{"formula": "Rb4CePa3O12", "sg": "Im-3m", "xc": "r²SCAN", "Rb-site V_zz [×10²¹ V/m²]": -0.06, "Rb-site field-gradient asymmetry parameter": 0.00, "magnitude of the Rb quadrupole coupling constant [MHz]": 0.206, "highest Rb NQR frequency [MHz]": 0.103, "Ce-site V_zz [×10²¹ V/m²]": 0.00}
{"formula": "Y3Ni2Au", "sg": "P4/mmm", "xc": "r²SCAN", "Ni-site V_zz [×10²¹ V/m²]": 0.04}
{"formula": "Sn2Pd8Sc", "sg": "Immm", "xc": "r²SCAN", "Sc-site V_zz [×10²¹ V/m²]": -0.20, "Sc-site field-gradient asymmetry parameter": 0.95, "magnitude of the Sc quadrupole coupling constant [MHz]": 1.09, "highest Sc NQR frequency [MHz]": 0.210, "Sn-site V_zz [×10²¹ V/m²]": 4.30, "Sn-site field-gradient asymmetry parameter": 0.99}
{"formula": "Ir2Rh6V", "sg": "C2/m", "xc": "r²SCAN", "V-site V_zz [×10²¹ V/m²]": 1.59, "V-site field-gradient asymmetry parameter": 0.30, "magnitude of the V quadrupole coupling constant [MHz]": 1.99, "highest V NQR frequency [MHz]": 0.423}
{"formula": "VTe3", "sg": "P21/m", "xc": "r2SCAN+rVV10", "V-site V_zz [×10²¹ V/m²]": -2.46, "V-site field-gradient asymmetry parameter": 0.12, "magnitude of the V quadrupole coupling constant [MHz]": 3.09, "highest V NQR frequency [MHz]": 0.661}
{"formula": "Pt7TaSr2P3", "sg": "I-4m2", "xc": "r²SCAN", "Sr-site V_zz [×10²¹ V/m²]": -2.07, "Sr-site field-gradient asymmetry parameter": 0.50, "magnitude of the Sr quadrupole coupling constant [MHz]": 15.2, "highest Sr NQR frequency [MHz]": 2.49, "Ta-site V_zz [×10²¹ V/m²]": 0.83, "Ta-site field-gradient asymmetry parameter": 0.00}
{"formula": "MoGa2MnO6", "sg": "C2/c", "xc": "r2SCAN+U", "Mn-site V_zz [×10²¹ V/m²]": 2.26, "Mn-site field-gradient asymmetry parameter": 0.77, "magnitude of the Mn quadrupole coupling constant [MHz]": 18.0, "highest Mn NQR frequency [MHz]": 4.95, "Ga-site V_zz [×10²¹ V/m²]": -4.21, "Ga-site field-gradient asymmetry parameter": 0.57}
{"formula": "Sc2BeCeN4", "sg": "Cmcm", "xc": "r²SCAN", "Be-site V_zz [×10²¹ V/m²]": -0.39, "Be-site field-gradient asymmetry parameter": 0.65, "magnitude of the Be quadrupole coupling constant [MHz]": 0.494, "highest Be NQR frequency [MHz]": 0.264, "Sc-site V_zz [×10²¹ V/m²]": 0.44, "Sc-site field-gradient asymmetry parameter": 0.15}